Computed values

HSE06 hybrid DFT run on ZrBaAs2O8 (space group C2/m) finished: unit cell volume (Z = 2) = 390.9 Å³, volume per atom = 16.29 Å³
GGA-PBEsol run on ZnCdSn2O4 (space group P4/mmm) finished: unit-cell volume = 110.4 Å³, number of atoms in the cell = 8
r2SCAN meta-GGA run on Cd4CuSe5 (space group I-4m2) finished: unit-cell volume (Z = 2) = 539.4 Å³, volume per atom = 26.97 Å³
optB86b-vdW run on β-titanium finished: unit-cell volume (2 atoms) = 33.39 Å³
GGA-PBE run on sodium lutetium sulfide (space group R-3m) finished: unit-cell volume (hexagonal axes) = 264.6 Å³, number of atoms in the cell = 12, volume per atom = 22.05 Å³
GGA-PBEsol run on CuAcOTe (space group P4/nmm) finished: unit cell volume = 167.2 Å³, number of atoms in the cell = 8
r2SCAN meta-GGA run on Cu4Ti3Si2 (space group P-62m) finished: unit-cell volume (Z = 1) = 121.5 Å³
r²SCAN+rVV10 run on In6Se3S2 (space group R-3m) finished: volume of the conventional unit cell (hexagonal axes, 33 atoms) = 829.6 Å³
rev-vdW-DF2 run on Ga2PCl (space group P-6m2) finished: unit cell volume (8 atoms) = 229.7 Å³
PET-OMat-S (machine-learned potential) run on AlMo (space group I41/amd) finished: cell volume = 120.6 Å³, number of formula units Z = 4, volume per atom = 15.07 Å³
GGA-PBEsol run on HfNaS2 (space group R-3m) finished: volume of the conventional unit cell (hexagonal axes, 12 atoms) = 227.0 Å³
r²SCAN+SOC run on Pb3Hg2ZnS6 (space group P3m1) finished: volume of the conventional unit cell (Z = 1) = 345.7 Å³
PBE+U run on NaFeGaF6 (space group P321) finished: unit cell volume (27 atoms) = 345.9 Å³
PET-OMAD-S (machine-learned potential) run on Y4Sb3As (space group Pm-3m) finished: cell volume = 219.6 Å³, number of formula units Z = 1
SCAN run on La3AlC (space group Pm-3m) finished: volume of the unit cell (5 atoms) = 141.0 Å³
revPBE run on InBN2 (space group P3m1) finished: cell volume = 43.43 Å³, number of formula units Z = 1